Crystal, Space group, System, Functional, Lifetime of electrons at 2 eV by G0W0 [fs], Inelastic mean free path of electrons at 2 eV by G0W0 [nm], Inelastic mean free path of electrons at 5 eV by G0W0 [nm]
YScTe2, Pmma, start: r²SCAN, G₀W₀@r2SCAN, 1.8, 0.4, 0.5